Calculated properties

Compound; Space group; Case; Functional; Result
MAB phase AlMn2B2; -; -; r2SCAN+SOC; "MAE per unit volume 0.24 MJ/m³; magneto-crystalline anisotropy energy E_MCA 0.037 meV per magnetic atom"
SrAs3; C2/m; -; r2SCAN+rVV10; K0 45 GPa
AlBa2H7; No. 15; -; r2SCAN meta-GGA; "shear modulus 19.7 GPa; Young's modulus 49.7 GPa; ν 0.26; crystal density 3.64 g/cc; bulk modulus B 34.1 GPa; AU 0.51"
spinel Al2ZnSe4; -; holes; HSE06+SOC; "absolute Seebeck coefficient S(T = 300 K) at doping level N = 1e+18 cm⁻³ 673 uV/K; absolute Seebeck coefficient S(T = 300 K) at doping level N = 1e+19 cm⁻³ 475 uV/K; absolute Seebeck coefficient S(T = 300 K) at doping level N = 1e+20 cm⁻³ 279 uV/K; absolute Seebeck coefficient S(T = 300 K) at doping level N = 1e+21 cm⁻³ 90 uV/K"